Calculated properties

[DFT-PBE] HgTe (F-43m, no. 216): cell volume (Z = 4) = 293.3 Å³, volume per atom = 36.66 Å³
[MS-PBEl] Heusler MgNi2In (Fm-3m): cell volume = 230.0 Å³, number of formula units Z = 4
[DFT-PBEsol] ordered Zr0.5Ti0.5Co2 (F-43m, no. 216): cell volume (24 atoms) = 298.5 Å³
[MACE-MPA-0 (machine-learned potential)] Eu4Se3S (Pm-3m, no. 221): cell volume = 222.9 Å³, number of formula units Z = 1
[r2SCANh] Ti15Ca16TeO48 (P1, no. 1): cell volume = 900.8 Å³, number of formula units Z = 1, volume per atom = 11.26 Å³
[r2SCAN+U] FeNi2OF5 (I41md, no. 109): cell volume = 801.4 Å³, number of formula units Z = 8
[TM] A-Ce2O3: cell volume = 75.46 Å³, number of atoms in the cell = 5, volume per atom = 15.09 Å³
[rev-vdW-DF2] Al3P2As (I-4m2): cell volume (12 atoms) = 258.9 Å³
[DFT-PBEsol] Nb3Si2 (P4/mbm): cell volume (Z = 2) = 156.1 Å³
[DFT (LDA)] Cs2SeI4 (I4/mmm): cell volume (Z = 2) = 620.5 Å³
[DFT-r2SCAN] Pa2Si2O9 (Pmmn, no. 59): cell volume = 390.0 Å³, number of formula units Z = 2, volume per atom = 15.00 Å³
[DFT-r2SCAN] MgNd2 (Cmcm, no. 63): cell volume (Z = 4) = 382.0 Å³, volume per atom = 31.83 Å³
[DFT-r2SCAN] Ga2PbSb2O7 (R32, no. 155): cell volume (hexagonal axes) = 614.2 Å³, number of atoms in the cell = 36
[DFT-PBEsol] Sc3Ta3Ga2N2 (Amm2): cell volume = 301.2 Å³, number of atoms in the cell = 20
[HSE12s] LaSn2Sb (P4/mmm): cell volume (Z = 1) = 110.5 Å³, volume per atom = 27.63 Å³
[r2SCAN+rVV10] cubic perovskite CsCaCl3 (Pm-3m): cell volume = 154.5 Å³, number of atoms in the cell = 5